* NiMoO$_4$·H$_2$O (space group #15): r2SCAN+U energy above hull 7 meV/atom, density 3.79 g/cm³
* hexagonal AlN(10$\bar{1}$0)/tetragonal YPO$_4$(110) junction: r2SCAN+rVV10 with HSE06 band edges valence offset (film less substrate) 1.86 eV, conduction offset (film less substrate) -0.362 eV
* tetragonal WO$_3$(001)/trigonal BaMg$_2$As$_2$(0001) interface: r2SCAN+rVV10 work of separation 0.855 J/m², shortest distance across 1.86 Å, interface dipole 1.93 eV
* MnAu14Ge (space group Amm2), neutral Mn-on-Au antisite (site 6 of 7), 32-atom cell, from the pure elements: PET-OMat-S (machine-learned potential) defect formation energy -0.5 eV
* P212121 KAs(001) on Fm-3m Tl2PtCl6(110): r2SCAN+rVV10 with HSE06 band edges valence offset (film less substrate) 2.19 eV, conduction offset (film less substrate) 0.978 eV
* tetragonal Pt$_2$Si(101)/monoclinic Al$_2$O$_3$(100) interface: r2SCAN+rVV10 (remark: this method failed a lab check: work of separation) work of separation 0.60 J/m²
* SrAgSi3 (space group I4mm): rSCAN density of states within about 0.2 eV of the Fermi level 0.212 states/eV per atom
* In$_4$Sb$_3$Se (space group #121): r2SCAN+rVV10 electrons per atom (filled shells, In 5s) 1.2, band centre from the Fermi level (filled shells, In 5s) -6.66 eV, electrons per atom (filled shells, In 5p) 1.7, electrons per atom (filled shells, Sb 5s) 1.5, band centre from the Fermi level (filled shells, Sb 5s) -10.34 eV, electrons per atom (filled shells, Sb 5p) 3.5
* CaRbCsF$_4$ (space group #107): rSCAN energy of formation -3.5 eV/atom
* IrZnBa$_3$O$_6$ (space group #15): HSE06 hybrid DFT electronic permittivity 4.56, refractive index 2.13, birefringence 0.164, reflectance below the gap 0.131, electronic polarisability 22.1 Å³ per formula unit
* Mg$_5$AgO$_6$ (space group #12): r2SCAN shifted to the HSE06 gap refractive index at 589 nm (at 33° from a) 1.94, refractive index at 589 nm (along b) 2.33, refractive index at 589 nm (at 56° from c) 3.31
* Fe$_2$ZrSi$_2$ (space group #139), on the lattice of GdFe2Si2: MGGAC calculated band gap 0.0 eV
* Pb$_2$Cu$_{10}$O$_{16}$Se$_4$Cl$_7$ (space group #8): HSE06 hybrid DFT sizes of the largest moments within atomic spheres (Cu) 0.74 μB, sizes of the largest moments within atomic spheres (O) 0.19 μB
* Ba2GaRuO6 (space group Fm-3m): r2SCAN meta-GGA mean spins with what they induce (Ru) 2.91 μB
* ZnSn(Sb$_{0.75}$As$_{0.25}$)$_2$ (space group #122), random substitutional alloy: HSE06 hybrid DFT calculated band gap with spin-orbit coupling 0.25 eV, calculated gap bowing 1.05 eV
* Al$_3$GaN$_4$ (space group #31), N(1s) photoemission peak, reference: TiN, in space group 225: r2SCAN meta-GGA binding energy from the valence band top 394.97 eV, binding energy shift -2.20 eV, initial state part of the shift -3.63 eV, screening part of the shift 1.42 eV
* C10H6CaN4O4 (space group I41/amd), electrons: HSE06+SOC highest power factor over relaxation time (300 K) 9.1 ×10¹⁰ W/(m K² s), highest power factor over relaxation time (600 K) 12 ×10¹⁰ W/(m K² s), highest power factor over relaxation time (900 K) 13 ×10¹⁰ W/(m K² s)
* Mn$_4$Co$_2$CaO$_{12}$ (space group #5): r2SCAN+U+rVV10 calculated layer band gap 2.46 eV, calculated layer least direct gap within one spin 2.60 eV
* CaB$_2$HfO$_6$ (space group #167): r2SCAN+rVV10 volume 11 Å³/atom
* TaLiRb$_2$Se$_4$ (space group #70): r2SCAN+rVV10 mean Bader charge (Rb) 0.84 e, mean Bader charge (Li) 0.86 e, mean Bader charge (Ta) 1.79 e, mean Bader charge (Se) -1.08 e
* AlIr$_2$TiY (space group #119): r2SCAN meta-GGA field gradient Vzz (Y) 6.68 ×10²¹ V/m², field gradient's asymmetry (Y) 0.00, field gradient Vzz (Ti) 1.09 ×10²¹ V/m², field gradient's asymmetry (Ti) 0.00, quadrupole coupling size (Ti) 6.52 MHz, highest NQR line (Ti) 1.40 MHz
* IrGaSi (space group Aea2), temperature: 900, bands: hse06, carriers: electrons, doping: 19: AMSET without the carriers' screening of phonons (r2SCAN's bands fitted to HSE06's, with spin-orbit coupling) Seebeck coefficient with 10¹⁹ electrons per cm³ at 900 K by AMSET -484 μV/K, peak power factor with electrons at 900 K by AMSET 24.1 μW/(cm K²), peak power factor with electrons at 900 K by AMSET along the best axis 34.0 μW/(cm K²), ratio of the best axis's peak power factor with electrons at 900 K by AMSET to the worst axis's at that doping 4.1, peak figure of merit with electrons at 900 K for an assumed lattice 1.27
* CrNa$_2$CsS$_4$ (space group #121): HSE06 hybrid DFT calculated least direct gap 1.64 eV
* NpAc$_2$Rb$_2$S$_6$ (space group #12): r2SCAN+rVV10 electrons per atom (filled shells, Np 5f) 3.9, band centre from the valence band top (filled shells, Np 5f) -0.63 eV, electrons per atom (filled shells, S 3p) 4.7, band centre from the valence band top (filled shells, S 3p) -1.65 eV